{"compound": "NbTi4S8", "space_group": "R-3m, #166", "method": "HSE06", "largest absolute integrated magnetization in any Ti atomic sphere [Bohr magnetons]": 0.66, "largest absolute integrated magnetization in any Nb atomic sphere [Bohr magnetons]": 0.29}
{"compound": "Hf4N3", "space_group": "R3m", "method": "r²SCAN", "highest magnetic moment on any atom [Bohr magnetons]": 0.10, "magnetic polarization J [T]": 0.09, "Fermi-level spin polarization magnitude [%]": 69}